First-principles data

r2SCAN+rVV10 with HSE06 band edges predicts that a Mg dopant on an In site in InSb2S4Cl (C2/m) (in the growth limit that most favours this defect) has a ΔE_f(q = 0) with the Fermi energy at the VBM of 1.72 eV and a ΔE_f(q = -1) with the Fermi energy at the VBM of 1.73 eV.
r2SCAN+rVV10 with HSE06 band edges predicts that a Cd vacancy in Mg2CdSeS2 (Cmc2_1) (in the growth limit that most favours this defect) has a ΔE_f(q = -2) with the Fermi energy at the VBM of 5.77 eV.